Simulation summary

Task: estimate the DFT (r2SCAN) result for a (0001)-oriented surface of SrGa₂Sb₂O₇ (space group R32, no. 155) (top layer a half layer of Sr, then 3 O).
Answer: mean in-plane tensile surface stress -2.0 N/m

Q: What does DFT (r2SCAN) give for BaVO₂(PO₄) (space group P2₁/c, no. 14)?
A: The Fröhlich coupling constant α for electrons is 11.9, the valence-band Fröhlich constant is 7.22 and the mean LO phonon frequency ωLO is 50 meV.